r2SCAN+U predicts that spinel cobalt chromite [Fd-3m] has a DOS effective mass md* of the conduction band of 2.1 m_e, an effective density of states for electrons at room temperature of 7.5e+19 cm^-3, an energy distance to the next-lowest conduction band with the same spin orientation of 0.00 eV, an energy of the opposite-spin conduction band minimum above the CBM of 0.32 eV, a mh* of 7.7 m_e and a valence band DOS mass of 24 m_e.
DFT (r2SCAN) predicts that a neutral Se vacancy defect (VSe) in copper selenophosphate [Pmn2_1] (lattice site 2a (0 0.15 0.62), μ_Se at the Se-rich limit) has a formation energy without structural relaxation of 2.21 eV and a total magnetic moment change ΔM of 0.0 Bohr magnetons.
DFT (r2SCAN) predicts that Mo3Bi10O24 [C2] has a volume per atom of 15.8 Å³ per atom.
DFT (r2SCAN) gives In2Mg2CaBa [P-3m1] a wavelength at the reflectance minimum of 540 nm and a dip reflectance of 47 %.
DFT (r2SCAN) gives RhHf2As [P2_1/m] a number of 5d electrons per hafnium atom in filled states of 2.9, a centre of gravity of the occupied Hf 5d states with respect to the Fermi energy of -2.57 eV, a number of 4d electrons per rhodium atom in filled states of 8.2, a centre of gravity of the occupied Rh 4d states with respect to the Fermi energy of -3.19 eV, a number of 4s electrons per arsenic atom in filled states of 1.5 and a centre of gravity of the occupied As 4s states with respect to the Fermi energy of -12.18 eV.
DFT (r2SCAN) predicts that ScCuCaTeS2 [Cmcm] has a number of 3d electrons per copper atom in filled states of 9.7, an occupied Cu 3d band center relative to the valence band maximum of -3.07 eV, a number of 3d electrons per scandium atom in filled states of 1.7, a number of 5s electrons per tellurium atom in filled states of 1.8, an occupied Te 5s band center relative to the valence band maximum of -11.75 eV and a number of 5p electrons per tellurium atom in filled states of 4.9.
HSE06 + spin-orbit coupling gives the InSb0.75As0.25/indium antimonide interface, strained to In0.8125Ga0.1875Sb (001) (remark: a layer has next to no gap) a CBO (InSb − InSb0.75As0.25) of 0.312 eV, a VBO (InSb0.75As0.25 − InSb) of -0.122 eV, a calculated energy gap of InSb0.75As0.25 of -0.090 eV and a calculated energy gap of InSb of 0.100 eV.
r2SCAN+rVV10 gives Bi4HgSeS6 [C2/m] a volume per atom of 25.8 Å³ per atom.
DFT (r2SCAN) predicts that Co2Sb3 [R-3c] has a volume per atom of 19.1 Å³ per atom.
hybrid DFT (HSE06) gives LuBS3 [C2/m] a calculated smallest valence-to-conduction band gap at the same k-point of 2.650 eV.
DFT (r2SCAN) predicts that Zr2Se3 [Cc] has a D(EF) of 0.50 per eV per atom.
r2SCAN+U+rVV10 shifted to the HSE06 gap predicts that Cs2WSCl5 [I4mm] has a refractive index in the long-wavelength limit of 2.01, an ε∞ of 4.03, a real part of the complex refractive index at 589 nm of 2.16, a long-wavelength Δn of 0.273, a birefringence Δn at 589 nm of 0.453 and an optical absorption edge at 1 μm⁻¹ (direct transitions only) of 2.55 eV.
r2SCAN+rVV10 gives Np2LiK3Te6 [C2/m] a cohesive energy Ec of 3.67 eV per atom, a mass density of 5.38 g/cm3 and a formation energy with SOC of -1.225 eV per atom.
hybrid DFT (HSE06) gives InScLa2O6 [R-3] (remark: without LO-TO splitting) a highest-frequency Γ mode without LO–TO splitting of 680 cm-1.
r2SCAN with HSE06 band edges predicts that Si on Ga's site in GaAlN2 [Pmc21] has a transition level ε(+/0) measured from the VBM of 4.33 eV and a transition level ε(+/0) measured down from the CBM of 0.04 eV.
DFT (r2SCAN) gives Cu2PS3 [Imm2] a D(EF) of 0.18 per eV per atom.
HSEsol gives calcite-type manganese carbonate a Mn spin moment of 4.28 Bohr magnetons. When it is measured, the ordered moment is 5 μB (calcite, for Mn).
DFT (r2SCAN) gives Ba2SrRuO6 [I4/m] (at 300 K) an ω at 50% κph accumulation of 109 cm-1 and an ω at 90% κph accumulation of 405 cm-1.
r2SCAN+rVV10 predicts that PuCuH2Cl8 [P-1] has a Cu atomic magnetic moment μ(Cu) of -0.58 Bohr magnetons and a Pu atomic magnetic moment μ(Pu) of 3.87 Bohr magnetons.
DFT (r2SCAN) gives Rb3InSi5O14H2 [Cc] an elastic shear modulus of 28.6 GPa, a modulus of elasticity of 71.5 GPa, a Poisson coefficient of 0.25, a mass density of 3.43 g/cm3, a bulk modulus of 44.7 GPa and a universal anisotropic index of 1.3.
DFT (r2SCAN) predicts that AgSiP [R3m] has a specific heat capacity at constant volume cV (T = 298 K) of 0.383 J/(g K).
HISS predicts that Ga4NPAs2(100) surface [I-42m] (slab thickness = 5.3 Å) has a surface electron affinity (EA) of 4.29 eV.
hybrid DFT (HSE06) gives Hg2NbCl5 [I4mm] a calculated bandgap energy of 0.00 eV.
r2SCAN+rVV10 gives Rh2MnSe4 [C2/m] a volume per atom of 19.4 Å³ per atom.
r2SCAN+rVV10 with HSE06 band edges gives H at an interstitial site (H_{i}) in BiAc2Rb3S6 [C2/m] (at the allowed chemical potentials that minimize its formation energy) an E_form at the VBM (q = +1) of -0.37 eV, an E_form at the VBM (q = 0) of 2.19 eV and an E_form at the VBM (q = -1) of 3.90 eV.
r2SCAN+rVV10 predicts that GaVHf [Imma] has an elastic shear modulus of 81 GPa and a modulus of elasticity of 200 GPa.
hybrid DFT (HSE06) predicts that aragonite calcium carbonate [Pnma] has an ε∞ of 2.67, a n of 1.63, a birefringence Δn of 0.150, an optical reflectivity at photon energies below Eg of 0.058 and a high-frequency polarizability α∞ of 4.79 Å³ per formula unit. When it is measured, the refractive index is 1.633 (aragonite, single crystal, at 589 nm, mean of principal indices) and the size of the birefringence is 0.155 (aragonite, at 589 nm, biaxial, gamma minus alpha). When CaCO3 (calcite, R-3c) is measured, the electronic permittivity is 2.683 (in the basal plane, extrapolated from visible refractive index, refractive index dispersion).
HSEsol gives AlAgPtRu [F-43m] a calculated bandgap energy of 0.00 eV.
DFT (r2SCAN) predicts that ZnAu6Mn [C2/m] has a calculated Eg^SOC of 0.00 eV.
hybrid DFT (HSE06) predicts that a Zr-for-Hf substitution (ZrHf) in amorphous HfO2 (remark: this method failed its lab check; a learned potential made the glass; the carrier often lies away from the defect) has a standard deviation over sites of the +1/0 transition level above the valence band edge of 0.16 eV and a standard deviation over sites of the 0/-1 transition level above the valence band edge of 0.14 eV.
DFT (r2SCAN) predicts that Cu2OSe [Cmcm] has an interband part of Im ε(ω) at a photon energy of 3 eV of 3.7 and an interband part of Im ε(ω) at a photon energy of 5 eV of 6.7.
hybrid DFT (HSE06) gives PdCuKF6 [P2] a maximum magnitude of the atomic-sphere moment μ(Cu) of 0.83 Bohr magnetons and a maximum magnitude of the atomic-sphere moment μ(Pd) of 0.62 Bohr magnetons.